optB88-vdW run on Sr7CaP4 (No. 160) finished: unit cell volume (hexagonal axes) = 1449 Å³, number of formula units Z = 3, volume per atom = 40.26 Å³
r2SCAN+rVV10 run on Ca3B2O4F4 (No. 5) finished: unit cell volume (Z = 2) = 309.4 Å³, volume per atom = 11.90 Å³
PBEsol run on Zr3NbTa2Au4 (No. 38) finished: unit cell volume = 369.1 Å³, number of atoms in the cell = 20, volume per atom = 18.45 Å³
PBEsol run on In5AlAs2Sb4 (No. 156) finished: unit cell volume (12 atoms) = 377.6 Å³
PBEsol run on Hg3TeS2 (C2) finished: unit cell volume = 621.5 Å³, number of formula units Z = 4
PET-OMat-S (machine-learned potential) run on lithium iron phosphate (LiFePO4) (No. 148) (remark: not the ground state) finished: unit cell volume (hexagonal axes) = 500.3 Å³, number of atoms in the cell = 42
PET-MAD-S 1.6 (machine-learned potential) run on WCoAl (No. 151) finished: unit cell volume = 120.2 Å³, number of atoms in the cell = 9, volume per atom = 13.36 Å³
r²SCAN run on LaPdMnGe2 (I-4m2) finished: unit cell volume (10 atoms) = 195.6 Å³, volume per atom = 19.56 Å³
revPBE run on TiTaSiGe (No. 8) finished: unit cell volume (8 atoms) = 130.8 Å³
LDA run on Mg3Mn (Pm-3m) finished: unit cell volume = 72.10 Å³, number of atoms in the cell = 4
r²SCAN run on Rh3Cd2Sb (No. 164) finished: unit cell volume = 98.31 Å³, number of formula units Z = 1
PET-OMAD-S (machine-learned potential) run on B4PNSb2 (No. 160) finished: unit cell volume (hexagonal axes, 24 atoms) = 319.4 Å³